{"formula": "AlAsO3", "sg": "R-3", "xc": "the RPA on parting layers (on PBEsol's orbitals, with r²SCAN+rVV10's spacing and relaxation)", "RPA interlayer binding energy [meV/Å²]": 8.0}